Computed values

monoclinic Sr9Te2Se (C2/m) was studied in r²SCAN, where its lowest optical phonon at the zone centre (negative if imaginary) equals 30.87 cm⁻¹.
zinc-blende boron monophosphide (F-43m) (shear strain of +4.5% between the [110] and [001] directions) was studied in SevenNet-0 (machine-learned potential), where its lowest optical phonon at the zone centre (negative if imaginary) equals 568.5 cm⁻¹.
Within r²SCAN, TaWNb4 (Cmmm) is found to have a lowest optical phonon at the zone centre (negative if imaginary) of 126.8 cm⁻¹.
Within GGA-PBEsol, alpha-beryllium monoxide (shear strain of +4.5% between the [1-100] and [11-20] directions) is found to have a lowest optical phonon at the zone centre (negative if imaginary) of 317.1 cm⁻¹, a mean electronic relative permittivity of 3.128 and a long-wavelength refractive index (mean over directions) of 1.769. When unstrained BeO (hexagonal, P63mc) is measured, the refractive index is 1.72 (at 589 nm). When unstrained BeO (wurtzite, P63mc) is measured, the electronic permittivity is 3.
Within r²SCAN, GaB2NAs2 (P3m1) (at 3 GPa) is found to have a lowest optical phonon at the zone centre (negative if imaginary) of 108.8 cm⁻¹.
orthorhombic Li2MgBr4 (Cmmm) (shear strain of +1.5% between the [100] and [001] directions) was studied in GGA-PBEsol, where its lowest optical phonon at the zone centre (negative if imaginary) equals 69.42 cm⁻¹.
monoclinic Fe2Ge4SeTe5 (C2/m) was studied in SevenNet-0 (machine-learned potential), where its lowest optical phonon at the zone centre (negative if imaginary) equals 32.02 cm⁻¹.
Within GGA-PBEsol, monoclinic LuScGe2O7 (C2) is found to have a lowest optical phonon at the zone centre (negative if imaginary) of 67.87 cm⁻¹, a mean electronic relative permittivity of 3.782 and a long-wavelength refractive index (mean over directions) of 1.945.
Within HSE06+D3(BJ), Nb3Te2 (I4/mmm) is found to have a lowest optical phonon at the zone centre (negative if imaginary) of 60.04 cm⁻¹.
Within rVV10, 3R-niobium(IV) selenide is found to have a lowest optical phonon at the zone centre (negative if imaginary) of 123.2 cm⁻¹.
HfZrSi2 (Amm2) was studied in PET-OMAD-S (machine-learned potential), where its lowest optical phonon at the zone centre (negative if imaginary) equals 131.8 cm⁻¹.
Within r²SCAN, tetragonal AuCuHgSnS4 (I-4) is found to have a lowest optical phonon at the zone centre (negative if imaginary) of -37.61 cm⁻¹.